Computed values

Within PBE0, TaCl3 (C2/m) is found to have a unit cell volume of 433.0 Å³ and a number of atoms in the cell of 16.
Pb4CdTe2Se3 (Cm) was studied in r²SCAN, where its unit-cell volume (Z = 2) equals 619.4 Å³.
Within r²SCAN, NiAsTe (P213) is found to have a volume of the unit cell of 224.8 Å³, a number of formula units Z of 4 and a volume per atom of 18.73 Å³.
Within HISS, TiGaB (P-6m2) is found to have a conventional cell volume of 35.65 Å³, a number of atoms in the cell of 3 and a volume per atom of 11.88 Å³.
Within PBEsol, Ta4Ir5Zn (P4/mmm) is found to have a conventional cell volume of 152.2 Å³ and a number of formula units Z of 1.
Within PET-OMat-S (machine-learned potential), HfZr3In2 (P-3m1) is found to have a unit cell volume of 134.1 Å³ and a number of formula units Z of 1.
Within PBE, Pt4SiGe3 (Pm) is found to have a volume of the unit cell of 132.1 Å³ and a number of formula units Z of 1.
HfNi5 (Cmmm) was studied in PBEsol, where its unit cell volume equals 141.3 Å³ and its number of formula units Z equals 2.